Computed values

With r²SCAN+U, we obtain for Sr3Ta2MoO9 (space group P-3m1) a modulus of rigidity (G) of 88.1 GPa, a modulus of elasticity in tension of 228 GPa, a Poisson's coefficient ν of 0.29, a theoretical density of 7.24 g/cm^3, a bulk modulus of elasticity of 182 GPa and a universal anisotropy index (5G_V/GR + KV/KR − 6) of 0.86.

Calculations on CoRuS4 (space group P21/c) with DFT-HSE06 yield a calculated electronic band gap of 0.7 eV.